| compound | symmetry | functional | result |
|---|---|---|---|
| TiPtSi | Pnma | r²SCAN | unit cell volume (12 atoms) 177.0 Å³ |
| Cd5SSe4 | I4/mmm | SCAN | conventional cell volume 447.1 Å³; number of formula units Z 2 |